We ran DFT-PBEsol on the (11-20) surface of Cd4ZnSSe4 (space group R3m) (4.2 Å film) and found that its surface ionization energy is 5.79 eV. We ran r²SCAN+rVV10 on the (100) surface of HgZn3Se4 (space group Pmn21) (ending in HgZnSe2 over Se, from the bulk band edges) and found that its surface ionization energy is 5.70 eV. When the (01-12) surface of ilmenite-type MnGeO3 (space group R-3) (ending in O over O and Mn, from the bulk band edges) is calculated with r²SCAN+U, the surface ionization energy is 5.79 eV. When the (011) surface of K2In2B2P4O16(OH)2 (space group P-1) (ending in O over K, from the bulk band edges) is calculated with hybrid DFT (HSE06), the surface ionization energy is 8.16 eV.